With PET-OMAD-S+D3(BJ) (machine-learned potential), we obtain for W2SeTe3 in P3m1 a volume of the conventional unit cell of 131.5 Å³ and a number of formula units Z of 1.